Formula, Symmetry, Method, Remark, Total spin moment [μB per formula unit]
KVS2, R3m, r2SCAN, another spin order may be lower, 2.0
tetragonal TlAlSi2O6, I41/a, r2SCAN, -, 0.00
hexagonal MgCo3SiB, P-62m, r2SCAN, the magnetic order is undecided, 0.00
tetragonal SrAu5In, I-4m2, r²SCAN+rVV10, -, 0.00
cubic Sr2CuWO6, Fm-3m, PBEsol, another spin order may be lower, 1.0
hexagonal InFeO3, P63/mmc, LDA, not the ground state, 2.70
tetragonal Ca2Ir, I4/mcm, r²SCAN+rVV10, -, 0.00
monoclinic Zn2Ge2AsP3, C2, r2SCAN, -, 0.00
hexagonal Mg6MnAs2, P-62c, HSE06, not the ground state, 3.75
monoclinic Ca2CoZnO6, C2/m, LDA, another spin order may be lower, 2.97
Co21Sn2B6, Fm-3m, r2SCAN, -, 26.80
scheelite SmVO4, -, HSE06, 4f moments left out, 0.00
monoclinic In2V2O3S3, C2, HSE06, another spin order may be lower, 4.0
rhombohedral Zr7MnCo12ZnInSn6, R3m, r2SCAN, -, 2.39
triclinic SrFe2P4O14, P-1, vdW-DF-cx, not the ground state, 10.00
BaAg2MnO6, P4/nmm, r2SCAN, the magnetic order is undecided, 1.34
CrB-type MnB, -, r2SCAN, -, 2.09
Sc4MgAgIn2, R-3m, r2SCAN, -, 0.25